TiO2 (#160) was studied in rVV10, where its computed Eg equals 0.52 eV. As measured, TiO2 (anatase, I41/amd) has a band gap of 3.2 eV (bulk).
beta-SrCN2 (R-3m) was studied in vdW-DF3-opt2, where its enthalpy of formation equals -0.95 eV/atom. As measured, SrCN2 (phase not stated) has a formation enthalpy of -72.5 kcal/mol (298 K).
GaFe3Si2 (#191) was studied in PBEsol+DMFT at 600 K with a fixed double counting, paramagnetic, where its gap in the paramagnetic DMFT spectral function equals 0.0 eV, its DMFT mass enhancement 1/Z equals 2.78, its Sommerfeld constant per formula unit calculated within DMFT equals 100.5 mJ/(mol K²), its maximum instantaneous local moment along a single axis (DMFT) equals 1.93 μB and its largest long-lived local moment along one axis in paramagnetic DMFT equals 1.07 μB.
Within r2SCAN meta-GGA, ScLiP2O7 (#4) is found to have a static dielectric constant ε0 of 6.9.